Computed values

PET-OMat-S (machine-learned potential) gives TiHfGe2O8 (I-4) a cell volume V of 244.1 Å³ and a number of formula units Z of 2.

TM gives wurtzite HgTe a volume of the unit cell (4 atoms) of 139.2 Å³.

DFT-PBE predicts that InAg2Ba (R-3m) has a cell volume (hexagonal axes, 12 atoms) of 353.9 Å³.

SevenNet-l3i5 (machine-learned potential) gives InCaLiF6 (P3) a volume of the conventional unit cell of 103.2 Å³ and a number of atoms in the cell of 9.

GFN1-xTB (tight binding) predicts that SiGe (P-6m2) has a unit cell volume of 92.72 Å³ and a number of formula units Z of 2.

SCAN predicts that WO3 (P-421m) has a cell volume V (Z = 4) of 222.9 Å³.

DFT-PBEsol predicts that NiPd2 (P-1) has a unit cell volume of 80.08 Å³ and a number of atoms in the cell of 6.

r2SCAN+rVV10 gives TaKN2 (P4/nmm) a cell volume of 133.9 Å³ and a number of atoms in the cell of 8.

DFT-PBEsol predicts that Ni3Co4Fe (P-4m2) has a unit cell volume (8 atoms) of 83.90 Å³.

DFT-r2SCAN gives Li2NiH4 (Cmce) a volume of the unit cell (Z = 4) of 223.4 Å³.

DFT-PBEsol predicts that ordered K2PtTe0.5Se1.5 (Cm) has a volume of the unit cell of 557.8 Å³, a number of atoms in the cell of 20 and a volume per atom of 27.89 Å³.

rev-vdW-DF2 gives TiNbN2 (P4/mmm) a unit cell volume (4 atoms) of 40.92 Å³ and a volume per atom of 10.23 Å³.